Crystal; Functional; Remark; Result
FeGa3; r²SCAN; -; "volume change on formation from the elements -10.4 %; heat of formation (ΔH_form) -39.76 kJ/mol; formation energy relative to competing phases -15.2 kJ/mol; Young's modulus E 187 GPa; incompressibility 118 GPa; modulus of elasticity in shear 76 GPa"
AgIn2 with lead occupying 8 out of 16 indium sites; r²SCAN; -; "volume change on formation from the elements -2.28 %; heat of formation (ΔH_form) -0.001028 eV/atom; formation energy relative to competing phases 0.032 eV/atom"
PtAl with Pd on 1 of 12 Pt sites; r²SCAN; -; "volume change on formation from the elements -6.98 %; heat of formation (ΔH_form) -1.10 eV/atom; formation energy relative to competing phases -0.0045 eV/atom"
CuZn co-doped with Pd (5 of 10 Cu sites) and Bi (1 of 10 Zn sites); r²SCAN; it fails the test of stability; "volume change on formation from the elements -5.49 %; heat of formation (ΔH_form) -0.2555 eV/atom; formation energy relative to competing phases 0.0890 eV/atom"